Calculated properties

formula & symmetry & theory & effective mass of electrons [m₀] \\
\hline
CF4 & C2/c & vdW-DF-cx & 3.02 \\
AgCuIn$_{2}$Se$_{3}$S & P1 & HSE & 0.10 \\
Sr$_{10}$Co$_{2}$Fe$_{3}$Mo$_{5}$O$_{30}$ & P-1 & r2SCAN+U & 5.20 \\
C$_{4}$Se$_{6}$ & P2$_{1}$/c & GGA-PBEsol & 1.20 \\